At the r2SCAN+rVV10 and r2SCAN level, YPO4·2H2O [C2/c] shows a Raman shift Δν̃ of the most intense peak of 3342 cm-1, a percent area of the most intense Raman band of 34, a Raman efficiency (strongest line) of 110 ×10⁻⁹ per cm per sr, a sum of the scattering efficiencies of all Raman lines of 320 ×10⁻⁹ per cm per sr and a Tr(ε∞)/3 of 2.75.
According to r2SCAN+U, MnSO₃ [R-3] (remark: without LO-TO splitting) has a maximum zone-center phonon frequency (no LO-TO splitting) of 979 cm-1.
According to DFT (r2SCAN), ordered Ba₁.₅Sr₀.₅Sn [Ibam] has an energy above the convex hull of 66 meV/atom, a cohesive energy of 3.12 eV atom⁻¹, a mass per unit volume of 4.59 g/cc and a ΔHf (incl. SOC) of -0.716 eV atom⁻¹.
According to DFT (r2SCAN), a film of Gd on β-Ga₂O₃(-201) has an interfacial energy of -6.79 J/m2.
According to AMSET without the carriers' screening of phonons (r2SCAN's bands fitted to HSE06's, with spin-orbit coupling), Ca3Hg3Sb4 [I-43d] (temperature: 300, bands: hse06, carriers: electrons, doping: 19) has an electron mobility at 300 K (AMSET) of 511 cm²/Vs, an AMSET-calculated n-type mobility at 300 K along the axis with the second-highest mobility of 511 cm²/Vs, a relative contribution of polar optical phonons to electron scattering in the pure crystal at 300 K of 94 %, an intrinsic electron–polar-phonon scattering rate at 300 K of 20.3 per ps, a μn from AMSET at 300 K and 10¹⁹ electrons/cm³ of 443 cm²/Vs and an AMSET n-type conductivity at 300 K for n = 10¹⁹ cm⁻³ of 709 S/cm.
At the optB88-vdW level, GeSb₄STe₆ [P-3m1] (remark: doubtful: the gap is so narrow that the bands may be inverted) shows a hole effective mass (harmonic mean over directions) of 0.101 m_e.
According to r2SCAN and r2SCAN+rVV10, Ga₂TeS₂ [I4₁md] (remark: signs depend on the cell's orientation) has a linear electrooptic coefficient r33 (electronic only) of -1.33 pm/V, a linear electrooptic coefficient r13 (electronic only) of 0.57 pm/V and a linear electrooptic coefficient r51 (electronic only) of 0.61 pm/V.
At the AK13 level, BaCaBiF [P4/nmm] shows a calculated direct band gap of 2.032 eV.
According to r2SCAN+rVV10, C₁₇H₁₆ClN₃O₂ [P-1] has a me* (DOS) of 6.5 m_e, a conduction-band effective DOS at 300 K of 4.1e+20 cm⁻³, an energy of the next conduction band above the lowest one of 0.14 eV, a hole effective mass mp* of 8.5 m_e, a DOS effective mass m*_DOS (holes) of 9.6 m_e and a 300 K effective density of valence-band states NV of 7.5e+20 cm⁻³.
At the DFT (r2SCAN) level, UPm₆O₁₂ [R-3] (remark: 4f levels left out) shows an energy above the convex hull of 0.0 meV/atom and a mass per unit volume of 7.35 g/cc.
According to r2SCAN+rVV10, PtBaTe [P-6m2] has a bulk modulus B0 of 66 GPa.
According to DFT (r2SCAN), a-Si-La-Al-O-N (cation ratio Si:La:Al = 76:18:6, N/(N+O) = 0.59) (remark: a learned potential made the glass) has a static dielectric constant ε0 of 10.898.
According to DFT (PBEsol), CsLuS2 [P63/mmc] (remark: without LO-TO splitting) has a maximum zone-center phonon frequency (no LO-TO splitting) of 284 cm-1.
At the DFT (r2SCAN) level, AlIrSi [Amm2] shows a g(EF) of 0.26 per eV per atom.
At the r2SCAN + SOC level, ZnNiPt2O6 [Cmmm] shows a r2SCAN band gap with spin-orbit coupling of 0.88 eV.
At the DFT (r2SCAN) level, W–Ni metallic glass (71 at.% W and 29 at.% Ni) (remark: a learned potential made the glass) shows a mass density ρm of 16.764 g/cc, a mean coordination number (MCN) of 12.58, an average distance between bonded atoms of 2.761 Å and an E_form of 0.284 eV atom⁻¹.
According to r2SCAN+rVV10, BiTlLi₂Cl₆ [R-3] has a Vzz(Li) of 0.00 ×10²¹ V/m², a Vzz(Tl) of -9.18 ×10²¹ V/m², an asymmetry parameter of the electric field gradient at Tl of 0.00, a Vzz(Bi) of 5.21 ×10²¹ V/m², an asymmetry parameter of the electric field gradient at Bi of 0.00 and a Bi NQCC (absolute value) of 53.2 MHz.
According to DFT (r2SCAN), La3Au9In2 [Immm] has a Vzz(In) of -6.12 ×10²¹ V/m², an asymmetry parameter of the electric field gradient at In of 0.21, an In NQCC (absolute value) of 114 MHz and a highest In NQR frequency of 19.0 MHz.
According to DD-RSH-CAM, an O vacancy defect (VO) in AgKO [I4/mmm] (remark: further charges may be stable) has a (+/0) defect level above the top of the valence band of 1.72 eV and a (+/0) defect level below the bottom of the conduction band of 2.53 eV.
At the DFT (r2SCAN) level, Zn₅Cu [Amm2] shows a calculated bandgap of 0.00 eV.
According to DFT (r2SCAN), Mg4Pt3H4 [I4/mmm] has a magnetization M of 0.00 Bohr magnetons per atom.
At the r2SCAN+rVV10 level, a-Al-Ba-B-O-N (cation ratio Al:Ba:B = 73:22:5, N/(N+O) = 0.47) (remark: a learned potential made the glass) shows an average distance between bonded atoms of 2.176 Å and an E_form of -2.242 eV atom⁻¹.
At the DFT (r2SCAN) level, RhNiZrMg [F-43m] shows a ħω_p of 5.20 eV, a square root of the mean-square Fermi velocity of 5.14 ×10⁵ m/s and a ρλ of 9.67 ×10⁻¹⁶ Ω m².
At the DFT (r2SCAN) level, GaInPt₆Ba₂ [R-3m] shows an average Bader charge of Ba of 1.40 e, an average Bader charge of Pt of -0.70 e, an average Bader charge of In of 0.69 e and an average Bader charge of Ga of 0.70 e.